Simulation summary

Compound	Space group	Theory	Result
BiSbAs2	R3m	r2SCAN+D3(BJ)	cell volume (hexagonal axes, 12 atoms) 336.4 Å³
LiCaC2N	C2/m	r2SCAN	unit cell volume 273.8 Å³; number of atoms in the cell 20; volume per atom 13.69 Å³
ZrIrSn	P-62c	PET-OMat (a learned potential that was trained on PBE), at its own relaxed structure and not DFT's	cell volume V (Z = 6) 350.8 Å³; volume per atom 19.49 Å³
CdI2-type silicon(IV) sulfide	-	rev-vdW-DF2	volume of the unit cell 54.69 Å³; number of atoms in the cell 3